Calculated properties

crystal	functional	remark	result
F-43m InP(111)B on R-3m Bi2Se3(0001)	r2SCAN+rVV10 with HSE06 band edges	-	valence band offset ΔE_v (positive if lower in Bi2Se3) 0.855 eV; conduction band offset ΔE_c (positive if lower in Bi2Se3) 2.02 eV
I-42d CuAlSe2(103) on I-42d AgAlS2(103), fit 2	HSE06 hybrid DFT	not checked against measurements	valence band offset ΔE_v (positive if lower in AgAlS2) 1.08 eV; conduction band offset ΔE_c (positive if lower in AgAlS2) 0.20 eV
MgAl2C2 (10-11) (P-3m1)/ZnS (110) (F-43m) heterostructure	r2SCAN+rVV10 with HSE06 band edges	-	valence band offset ΔE_v (positive if lower in ZnS) 1.75 eV; conduction band offset ΔE_c (positive if lower in ZnS) 0.871 eV
NbRuSb (110) (F-43m)/GeTe (100) (Fm-3m) heterostructure, coincidence cell 2	r2SCAN+rVV10 with HSE06 band edges	-	valence band offset ΔE_v (positive if lower in GeTe) -0.793 eV; conduction band offset ΔE_c (positive if lower in GeTe) -0.0808 eV
Imma Zn2SnO4(010) [spinel (110)] on F-43m GaSb(110)	r2SCAN+rVV10 with HSE06 band edges	-	valence band offset ΔE_v (positive if lower in GaSb) -2.92 eV; conduction band offset ΔE_c (positive if lower in GaSb) -0.71 eV
Cmc21 Si2N2O(110) on Pca21 Bi2MoO6(120)	r2SCAN+rVV10 with HSE06 band edges	-	valence band offset ΔE_v (positive if lower in Bi2MoO6) 0.38 eV; conduction band offset ΔE_c (positive if lower in Bi2MoO6) 3.99 eV
SrTiO3 (100) (Pm-3m)/Cu2ZnSnS4 (001) (I-4) heterostructure, coincidence cell 2	r2SCAN+rVV10 with HSE06 band edges	-	valence band offset ΔE_v (positive if lower in Cu2ZnSnS4) -1.91 eV; conduction band offset ΔE_c (positive if lower in Cu2ZnSnS4) 0.0997 eV
InGaSb2 (100) (P-4m2) [zincblende (110)]/GeSe (100) (Pnma) heterostructure	r2SCAN+rVV10 with HSE06 band edges	-	valence band offset ΔE_v (positive if lower in GeSe) 0.32 eV; conduction band offset ΔE_c (positive if lower in GeSe) -0.90 eV
AlF3 (01-12) (R-3c)/RuP2 (010) (Pnnm) heterostructure	r2SCAN+rVV10 with HSE06 band edges	-	valence band offset ΔE_v (positive if lower in RuP2) -5.94 eV; conduction band offset ΔE_c (positive if lower in RuP2) 3.76 eV
P63mc BeO(10-10) on Fd-3m Si(100)	HSE06 hybrid DFT	this method missed its lab check	valence band offset ΔE_v (positive if lower in Si) -4.56 eV
I-42d AgGaSe2(101) on I4/m Ga2Te5(100)	r2SCAN+rVV10 with HSE06 band edges	-	valence band offset ΔE_v (positive if lower in Ga2Te5) 0.33 eV; conduction band offset ΔE_c (positive if lower in Ga2Te5) 0.23 eV
ZnGeP2 (100) (I-42d)/ZnGeAs2 (100) (I-42d) heterostructure, coincidence cell 3	r2SCAN+rVV10	not checked against measurements	valence band offset ΔE_v (positive if lower in ZnGeAs2) -0.40 eV; conduction band offset ΔE_c (positive if lower in ZnGeAs2) 0.40 eV
Fm-3m RbF(100) on Cmc21 Bi2SiO5(110), fit 2	r2SCAN+rVV10 with HSE06 band edges	-	valence band offset ΔE_v (positive if lower in Bi2SiO5) -1.76 eV; conduction band offset ΔE_c (positive if lower in Bi2SiO5) 2.24 eV
Al2O3 (100) (C2/m)/BaMoO4 (001) (I41/a) heterostructure	r2SCAN+rVV10 with HSE06 band edges	-	valence band offset ΔE_v (positive if lower in BaMoO4) 0.76 eV; conduction band offset ΔE_c (positive if lower in BaMoO4) 1.87 eV
MgB4 (001) (Pnma)/BiCuS2 (001) (Pnma) heterostructure	r2SCAN+rVV10 with HSE06 band edges	-	valence band offset ΔE_v (positive if lower in BiCuS2) 1.40 eV; conduction band offset ΔE_c (positive if lower in BiCuS2) 0.876 eV
As2Te3 (001) (C2/m)/La2O3 (01-11) (P-3m1) heterostructure	r2SCAN+rVV10 with HSE06 band edges	-	valence band offset ΔE_v (positive if lower in La2O3) 1.72 eV; conduction band offset ΔE_c (positive if lower in La2O3) -2.89 eV
BaNiF6 (11-20) (R-3m)/AlSb (100) (F-43m) heterostructure	r2SCAN+rVV10 with HSE06 band edges	-	valence band offset ΔE_v (positive if lower in AlSb) -3.58 eV; conduction band offset ΔE_c (positive if lower in AlSb) -1.15 eV
TlErS2 (0001) (R-3m)/PbTiO3 (100) (P4mm) heterostructure	r2SCAN+rVV10 with HSE06 band edges	4f levels left out	valence band offset ΔE_v (positive if lower in PbTiO3) 1.59 eV; conduction band offset ΔE_c (positive if lower in PbTiO3) 0.547 eV
SbI3 (0001) (R-3)/LuNbO4 (22-1) (C2/c) heterostructure	r2SCAN+rVV10 with HSE06 band edges	-	valence band offset ΔE_v (positive if lower in LuNbO4) 2.27 eV; conduction band offset ΔE_c (positive if lower in LuNbO4) -0.75 eV
GaP (111)B (F-43m)/Tm2O2S (0001) (P-3m1) heterostructure	r2SCAN+rVV10 with HSE06 band edges	4f levels left out	valence band offset ΔE_v (positive if lower in Tm2O2S) 1.32 eV; conduction band offset ΔE_c (positive if lower in Tm2O2S) -0.60 eV
ZnF2 (100) (P42/mnm)/AlAs (110) (F-43m) heterostructure	r2SCAN+rVV10 with HSE06 band edges	-	valence band offset ΔE_v (positive if lower in AlAs) -5.14 eV; conduction band offset ΔE_c (positive if lower in AlAs) -0.97 eV
RuSb2 (101) (Pnnm)/Ag3PS4 (100) (Pmn21) heterostructure	r2SCAN+rVV10 with HSE06 band edges	-	valence band offset ΔE_v (positive if lower in Ag3PS4) 1.07 eV; conduction band offset ΔE_c (positive if lower in Ag3PS4) -0.708 eV
NdAlO3 (0001) (R-3c)/Al2O3 (01-12) (R-3c) heterostructure	r2SCAN+rVV10 with HSE06 band edges	4f levels left out	valence band offset ΔE_v (positive if lower in Al2O3) -0.85 eV; conduction band offset ΔE_c (positive if lower in Al2O3) -3.37 eV
Ga2AsP (100) (P-4m2) [zincblende (110)]/CuCl (110) (F-43m) heterostructure	r2SCAN+rVV10 with dielectric-dependent hybrid r2SCAN band edges	this method missed its lab check	valence band offset ΔE_v (positive if lower in CuCl) 0.90 eV; conduction band offset ΔE_c (positive if lower in CuCl) -0.29 eV
YCuO2 (10-10) (P63/mmc)/CaH2 (001) (Pnma) heterostructure	r2SCAN+rVV10 with HSE06 band edges	-	valence band offset ΔE_v (positive if lower in CaH2) 0.494 eV; conduction band offset ΔE_c (positive if lower in CaH2) 0.293 eV
Al2O3 (01-12) (R-3c)/Ba2ZnN2 (110) (I4/mmm) heterostructure	r2SCAN+rVV10 with HSE06 band edges	-	valence band offset ΔE_v (positive if lower in Ba2ZnN2) -3.05 eV; conduction band offset ΔE_c (positive if lower in Ba2ZnN2) 3.96 eV
Fd-3m MgAl2O4(100) on Fm-3m NiO(100)	r2SCAN+rVV10 with HSE06 band edges	-	valence band offset ΔE_v (positive if lower in NiO) -2.32 eV; conduction band offset ΔE_c (positive if lower in NiO) 0.32 eV
BAs (110) (F-43m)/CuRhO2 (10-14) (R-3m) heterostructure	r2SCAN+rVV10 with HSE06 band edges	-	valence band offset ΔE_v (positive if lower in CuRhO2) 0.72 eV
BiOBr (001) (P4/nmm)/PrOBr (001) (P4/nmm) heterostructure	r2SCAN+rVV10 with HSE06 band edges	4f levels left out	valence band offset ΔE_v (positive if lower in PrOBr) -0.416 eV; conduction band offset ΔE_c (positive if lower in PrOBr) -3.00 eV
TbN (100) (Fm-3m)/CdS (11-20) (P63mc) heterostructure	r2SCAN+rVV10 with HSE06 band edges	4f levels left out	valence band offset ΔE_v (positive if lower in CdS) 0.838 eV; conduction band offset ΔE_c (positive if lower in CdS) -0.625 eV
Fm-3m GeTe(111) on R-3m UO2F2(0001)	r2SCAN+rVV10 with HSE06 band edges	-	valence band offset ΔE_v (positive if lower in UO2F2) 3.75 eV; conduction band offset ΔE_c (positive if lower in UO2F2) -0.28 eV
TlI (111) (Cmcm)/SiO2 (100) (P41212) heterostructure	r2SCAN+rVV10 with HSE06 band edges	-	valence band offset ΔE_v (positive if lower in SiO2) 3.30 eV